r²SCAN predicts that tetragonal Rb2CaCl2I2 (I4/mmm) has a unit cell volume (Z = 2) of 537.8 Å³ and a volume per atom of 38.41 Å³.